* PbNb2O6 in R3: GGA-PBEsol unit cell volume (hexagonal axes) 1091 Å³, number of atoms in the cell 81
* Ba₂UCdO₆ in Fm-3m: MACE-MPA-0 (machine-learned potential) unit cell volume (40 atoms) 672.1 Å³
* SrHgAl in Imm2: r²SCAN unit cell volume (Z = 4) 314.8 Å³
* NbTi₂AlB in P4/mmm: r2SCAN+SOC unit cell volume 78.55 Å³, number of atoms in the cell 5
* Cs₂MgCo₂Se₄ in P4₂/nnm: r2SCAN+rVV10 unit cell volume (Z = 2) 495.0 Å³
* Ti₆N in P-31m: MS0 unit cell volume 108.2 Å³, number of atoms in the cell 7
* ZrRhPtPd in Pmmm: r²SCAN unit cell volume 63.06 Å³, number of atoms in the cell 4
* Al₅P₃NSb in R3m: SevenNet-0 (machine-learned potential) unit cell volume (hexagonal axes, Z = 3) 596.7 Å³